Calculated properties

Calculations on ZrThSe<sub>6</sub> (Pm) with r²SCAN+rVV10 yield a total magnetic moment of 0.00 μB/formula unit. Calculations on TcLaNaH<sub>7</sub> (P-42<sub>1</sub>m) with r2SCAN meta-GGA yield a total magnetic moment of 0.00 μB/formula unit. With DFT-LDA, we obtain for Fe<sub>2</sub>YGe<sub>2</sub> (I4/mmm) a total magnetic moment of 0.01 μB/formula unit. With r²SCAN+U, we obtain for Mn<sub>2</sub>Cl<sub>5</sub> (P2<sub>1</sub>) a total magnetic moment of 0.00 μB/formula unit. With r2SCAN meta-GGA, we obtain for Na2MnI5Br (I4mm) (remark: another spin order may be lower) a total magnetic moment of 3.06 μB/formula unit. With r2SCAN meta-GGA, we obtain for Cu<sub>2</sub>HfP<sub>2</sub> (P-3m1) a total magnetic moment of 0.00 μB/formula unit. With r2SCAN meta-GGA, we obtain for AlZnON (Pca2<sub>1</sub>) a total magnetic moment of 0.00 μB/formula unit. With GGA-PBEsol, we obtain for chromium triiodide (Pm-3m) (remark: another spin order may be lower) a total magnetic moment of 3.88 μB/formula unit. Calculations on OsSbSe (P2<sub>1</sub>3) with GGA-PBE yield a total magnetic moment of 0.00 μB/formula unit. Calculations on nickel tetrafluoride (I4<sub>1</sub>md) with r²SCAN+U yield a total magnetic moment of 0.00 μB/formula unit. Calculations on Sn<sub>3</sub>ZnPt<sub>4</sub>Ce<sub>2</sub> (P-4m2) with PBEsol+SOC (remark: another spin order may be lower) yield a total magnetic moment of 1.48 μB/formula unit. With GGA-PBE, we obtain for VNb<sub>2</sub>WO<sub>8</sub> (Pm) a total magnetic moment of 0.00 μB/formula unit. With GGA-PBEsol, we obtain for InMgLi (Pmma) a total magnetic moment of 0.00 μB/formula unit. With r²SCAN+rVV10, we obtain for BiNa<sub>2</sub>IO<sub>6</sub> (R-3) a total magnetic moment of 0.00 μB/formula unit. Calculations on NbSBr (R3m) with r²SCAN+rVV10 yield a total magnetic moment of 0.00 μB/formula unit. Calculations on Nb<sub>6</sub>Mg<sub>4</sub>O<sub>19</sub> (I23) with r²SCAN+rVV10 yield a total magnetic moment of 0.00 μB/formula unit. Calculations on AgVTiZr<sub>3</sub> (I4/mmm) with WC (remark: doubtful) yield a total magnetic moment of 0.38 μB/formula unit. With r²SCAN+D3, we obtain for Be<sub>5</sub>LiNOF<sub>12</sub> (C2) a total magnetic moment of 0.00 μB/formula unit. With r2SCAN meta-GGA, we obtain for Al<sub>2</sub>PtTi (Cmcm) a total magnetic moment of 0.00 μB/formula unit. With r2SCAN meta-GGA, we obtain for InCuF<sub>4</sub> (Cmmm) a total magnetic moment of 0.16 μB/formula unit. Calculations on Fe<sub>2</sub>Cs<sub>3</sub>Cl<sub>7</sub>F<sub>2</sub> (Cm) with r²SCAN+U+rVV10 yield a total magnetic moment of 0.00 μB/formula unit. With r²SCAN+rVV10, we obtain for orthorhombic BaSi2 (Pnma) a total magnetic moment of 0.00 μB/formula unit. With r²SCAN+rVV10, we obtain for Ta<sub>3</sub>MnS<sub>6</sub> (P6<sub>3</sub>22) a total magnetic moment of 4.33 μB/formula unit. With r2SCAN meta-GGA, we obtain for Mo<sub>2</sub>TaTi (Fm-3m) a total magnetic moment of 0.00 μB/formula unit. With GGA-PBE, we obtain for AgLi<sub>4</sub>I<sub>5</sub> (I-4) a total magnetic moment of 0.00 μB/formula unit. Calculations on HfHg<sub>2</sub>Cl<sub>6</sub> (P-1) with HSE06+D3 yield a total magnetic moment of 0.00 μB/formula unit. Calculations on Cr<sub>2</sub>BiLiO<sub>8</sub> (I-4) with r²SCAN+rVV10 yield a total magnetic moment of 0.00 μB/formula unit. Calculations on AgBSe<sub>2</sub> (I-42d) with r²SCAN+rVV10 yield a total magnetic moment of 0.00 μB/formula unit. With r2SCAN meta-GGA, we obtain for Co<sub>12</sub>Fe<sub>2</sub>Mn<sub>5</sub> (R3) a total magnetic moment of 43.61 μB/formula unit. Calculations on montroydite (mercury(II) oxide) with r²SCAN+D4 yield a total magnetic moment of 0.00 μB/formula unit. With r²SCAN+U, we obtain for Na<sub>3</sub>CoAsO<sub>7</sub>C (P2<sub>1</sub>) a total magnetic moment of 0.00 μB/formula unit. With r²SCAN+U+rVV10, we obtain for MnAgTl<sub>2</sub>Br<sub>5</sub> (Cmc2<sub>1</sub>) a total magnetic moment of 0.00 μB/formula unit.